DFT results

| Formula | Space group | Method | Mean Bader basin volume (Y) [Å³] | Mean Bader basin volume (Sc) [Å³] | Mean Bader basin volume (Mg) [Å³] | Mean Bader basin volume (O) [Å³] |
|---|---|---|---|---|---|---|
| tetragonal MgOSc₂Y | P4/mmm | r2SCAN | 21.2 | 21.9 | 19.5 | 13.2 |